Simulation summary

Calculations on CrTiO₃ [R3c, no. 161] with r²SCAN yield a magnetic moment of 2.0 μB/formula unit. Calculations on Mn₃Cu₃Ga₂ [P-6m2, no. 187] with r²SCAN yield a magnetic moment of 0.00 μB/formula unit. Calculations on CrTi₂HfC₄ [Cm, no. 8] with r²SCAN (remark: another spin order may be lower) yield a magnetic moment of 1.71 μB/formula unit. Calculations on CoPt₂Ni [P4/mmm, no. 123] with r²SCAN yield a magnetic moment of 3.80 μB/formula unit. Calculations on Mg2Cr3VS8 [R-3m] with r²SCAN yield a magnetic moment of 11.00 μB/formula unit. Calculations on ScTiN2 [I41/amd] with r²SCAN yield a magnetic moment of 0.00 μB/formula unit. With PBE0, we obtain for alpha-Cu₃(AsO₄)₂ [P2₁/c, no. 14] a magnetic moment of 0.00 μB/formula unit. Calculations on Pr₂Cu₅Al₅ [Pmmm, no. 47] with r²SCAN (remark: 4f moments left out) yield a magnetic moment of 0.00 μB/formula unit. With r2SCAN+rVV10, we obtain for CoO(OH) [Pna21] a magnetic moment of 0.00 μB/formula unit. Calculations on Hf₃Mo₂Si₄ [P2₁2₁2₁, no. 19] with r²SCAN yield a magnetic moment of 0.00 μB/formula unit. Calculations on KZrS₂ [R-3m, no. 166] with r2SCAN+rVV10 yield a magnetic moment of 0.00 μB/formula unit. Calculations on TiVO4 [Cm] with r²SCAN yield a magnetic moment of 1.00 μB/formula unit.